Electrons in chalcopyrite LiInSe2 [I-42d] was studied in HSE06 + spin-orbit coupling, where its Seebeck coefficient at 900 K (doping 1e+18 per cm³) equals -462 μV/K, its Seebeck coefficient at 900 K (doping 1e+19 per cm³) equals -269 μV/K and its Seebeck coefficient at 900 K (doping 1e+20 per cm³) equals -108 μV/K.